Simulation summary

MnCo2Ge [Fm-3m], +3% biaxial strain in the (001) plane, other dimensions held by r²SCAN → average in-plane stress (tensile positive) 11.81 GPa